Calculated properties

| formula | symmetry | theory | remark | alloy formation enthalpy from the Pm parent compounds Zn3AsCl3 and Zn3AsBr3 [meV/atom] |
|---|---|---|---|---|
| monoclinic Zn3AsBrCl2 | Pm, #6 | HSE06 | doubtful: it includes the strain energy of another functional's geometry | 6.424 |